Simulation summary

Formula; Symmetry; Case; Functional; Remark; Result
monoclinic InSb₂Se; C2/m, monoclinic; -; HSE06 + SOC; -; "undoped conductivity over relaxation time (best conducting, 300 K) 0.15 ×10¹⁸ per Ω m s; undoped conductivity over relaxation time (best conducting, 600 K) 1.9 ×10¹⁸ per Ω m s; undoped conductivity over relaxation time (best conducting, 900 K) 6.0 ×10¹⁸ per Ω m s; undoped conductivity over relaxation time (second, 300 K) 0.031 ×10¹⁸ per Ω m s; undoped conductivity over relaxation time (second, 600 K) 0.41 ×10¹⁸ per Ω m s; undoped conductivity over relaxation time (second, 900 K) 1.3 ×10¹⁸ per Ω m s"
orthorhombic Ga₂GeV₁₂S₂₄; Imm2, orthorhombic; -; r²SCAN shifted to the HSE06 gap; -; "theoretical onset above band gap 0.16 eV; onset of direct absorption at 10 per μm 1.50 eV; direct absorption at 589 nm 13 per μm; efficiency of an ideal solar cell 0.5 μm thick by direct absorption 27.7 %"
CdI2-type HfSe₂; -; -0.8% [112̄0] uniaxial strain; HSE06+D3(BJ); -; lowest optical phonon at the zone centre (negative if imaginary) 111.0 cm⁻¹
PbSiO3; P2/c; -; r²SCAN+rVV10; -; theoretical band gap 3.4 eV
rhombohedral CuAlO₂(011̄2)/GaAs(100) interface, coincidence cell 2; -; -; r²SCAN+rVV10; -; "work of separation 0.765 J/m²; shortest distance across 2.00 Å; interface dipole -0.636 eV"
a-Ga–In–Zn–O (27.6 at.% Ga, 10.1 at.% In, 2.8 at.% Zn and 59.4 at.% O); -; -; r²SCAN+rVV10; a learned potential made the glass; "harmonic heat capacity (100 K) 0.194 J/(g K); harmonic heat capacity (150 K) 0.284 J/(g K); harmonic heat capacity (200 K) 0.354 J/(g K); harmonic heat capacity (250 K) 0.407 J/(g K); harmonic heat capacity (300 K) 0.447 J/(g K); harmonic heat capacity (400 K) 0.498 J/(g K)"
hexagonal PdAg₃; P6₃/mmc, hexagonal; Li dopant on an Ag site, 1 out of 18; DFT-r2SCAN; -; density of states within about 0.4 eV of the Fermi level 0.263 states/eV per atom
tetragonal ScPd₁₅Cu₄; P4/mmm, tetragonal; -; DFT-r2SCAN; -; "plasma frequency 4.23 eV; rms Fermi velocity 3.20 ×10⁵ m/s; resistivity times mean free path 11.0 ×10⁻¹⁶ Ω m²; lowest plasma frequency 3.71 eV; highest plasma frequency 4.47 eV; resistivity times mean free path along best axis 10.1 ×10⁻¹⁶ Ω m²"
monoclinic NdYb₃S₆; P2₁/m, monoclinic; 600 K; r²SCAN+rVV10; -; "median free path (heat carriers) 17 nm; median speed (heat carriers) 2.0 km/s; median lifetime (heat carriers) 8.3 ps"
rhombohedral LaBiO₃; R3c, rhombohedral; -; r²SCAN+rVV10; -; "density 7.93 g/cm³; energy above competing phases 76 meV/atom; cohesive energy 5.57 eV/atom"
PtSbAs; P213; -; DFT-HSE06; -; "theoretical least direct gap 0.78 eV; theoretical band gap with spin-orbit coupling 0.36 eV; theoretical least direct gap with spin-orbit coupling 0.80 eV"
Sc3TiFe8; R3m; -; DFT-r2SCAN; -; "electrons per atom (filled shells, Sc 3d) 2.0; band centre from the Fermi level (filled shells, Sc 3d) -1.60 eV; electrons per atom (filled shells, Ti 3d) 2.9; band centre from the Fermi level (filled shells, Ti 3d) -1.58 eV; electrons per atom (filled shells, Fe 3d) 6.8; band centre from the Fermi level (filled shells, Fe 3d) -2.20 eV"
rhombohedral SrAg₂Au; R3m, rhombohedral; -; DFT-r2SCAN; -; "reflectance (450 nm) 55 %; reflectance (550 nm) 63 %; reflectance (633 nm) 66 %; reflectance (650 nm) 68 %"
tetragonal Cs₂VF₄; I4/mmm, tetragonal; -; r²SCAN+U; -; "field gradient Vzz (Cs) 1.82 ×10²¹ V/m²; field gradient's asymmetry (Cs) 0.00; quadrupole coupling size (Cs) 0.151 MHz; highest NQR line (Cs) 0.032 MHz; field gradient Vzz (V) -2.77 ×10²¹ V/m²; field gradient's asymmetry (V) 0.00"
hexagonal Sc₃NiIn; P6₃/mmc, hexagonal; -; DFT-r2SCAN; -; "nearest neighbours (Ni–Ni) 2.48 Å; nearest neighbours (Sc–Ni) 2.53 Å; nearest neighbours (Sc–In) 3.10 Å"
Ti₂AlC(0001)/AlF₃(0001) interface; -; -; r²SCAN+rVV10; -; "shortest distance across 2.11 Å; interface dipole -1.34 eV"
rhombohedral CsOsCl₆; R3̄m, rhombohedral; -; r²SCAN+rVV10; -; "energy above hull 24 meV/atom; cohesive energy 3.33 eV/atom; density 3.93 g/cm³; formation energy with spin-orbit coupling -1.176 eV/atom"
monoclinic MgCrPaO₆; C2, monoclinic; -; DFT-HSE06; -; theoretical band gap 2.0 eV
monoclinic YAcFe₂O₆; Cm, monoclinic; -; r²SCAN+U; -; sizes of spin moments (with spin-orbit coupling, Fe) 3.91 μB
trigonal VSi₂; P3₂12, trigonal; Zr dopant on a vanadium site, 1 out of 9; DFT-PBEsol; -; substitution energy 0.5 eV
BaAc2BeS5; I4/mcm; -; DFT-r2SCAN; -; "energy above hull 0.0 meV/atom; cohesive energy 5.33 eV/atom; density 5.70 g/cm³; formation energy with spin-orbit coupling -2.251 eV/atom"
tetragonal BaCaGeTe₄; I4̄, tetragonal; -; r²SCAN+rVV10; -; volume 36 Å³ per atom
orthorhombic K₂CdGeSe₃S; Cmc2₁, orthorhombic; -; DFT-r2SCAN; -; volume 27 Å³ per atom
rhombohedral Mg₂InNpO₆; R3, rhombohedral; -; DFT-r2SCAN; -; "effective density of valence states at 300 K 1e+21 per cm³; distance to the next valence band of its spin 0.48 eV; distance to the valence top of the other spin 1.72 eV"
monoclinic Ti₄Nb₂In; C2/m, monoclinic; -; DFT-r2SCAN; -; states at the Fermi level 0.95 per eV per atom
orthorhombic MgInSb; Pnma, orthorhombic; -; r²SCAN+rVV10; -; formation energy -0.3 eV per atom
HfZrO₄; Pc, monoclinic; Ta dopant on a Hf site next to an interstitial H atom, ordered alloy structure; DFT-HSE06; -; "net spin moment (charge +2) 0 μB; net spin moment (charge 0) 0 μB; net spin moment (charge -1) 1 μB; net spin moment (charge -2) 0 μB"
TaN(101̄0) (P6̄m2)/CuNbO₃(110) contact; -; -; r²SCAN+rVV10 with HSE06 band edges; this method failed a lab check: a barrier's change between two metals on one substrate; "electron barrier 1.12 eV; hole barrier 1.12 eV"
hexagonal Mg₃BN₃; -; +1.5% [11̄00] uniaxial strain; DFT-r2SCAN; -; "lowest optical phonon at the zone centre (negative if imaginary) 50.56 cm⁻¹; mean electronic relative permittivity 3.843; long-wavelength refractive index (mean over directions) 1.960"
orthorhombic WO₂Cl₂; Pmc2₁, orthorhombic; vanadium dopant on a W site; r²SCAN+rVV10 with HSE06 band edges; further charges may be stable; "zero phonon line (electron capture at charge 0) 2.18 eV; relaxation energy (electron capture at charge 0) 0.97 eV; mean phonon energy (electron capture at charge 0) 45 meV; lower bound on the Huang Rhys factor (electron capture at charge 0) 21.6; classical barrier to nonradiative capture (electron capture at charge 0) 0.38 eV; emission peak if radiative (electron capture at charge 0) 1.21 eV"
monoclinic SrIn₃Bi₂; C2/m, monoclinic; -; r²SCAN+rVV10; -; "plasma frequency 2.92 eV; rms Fermi velocity 5.86 ×10⁵ m/s; resistivity times mean free path 36.0 ×10⁻¹⁶ Ω m²; lowest plasma frequency 2.28 eV; highest plasma frequency 3.37 eV; resistivity times mean free path along best axis 28.8 ×10⁻¹⁶ Ω m²"
C15 UOs₂; -; -; DFT-r2SCAN; -; "site moments (U) 1.90 μB; site moments (Os) -0.10 μB"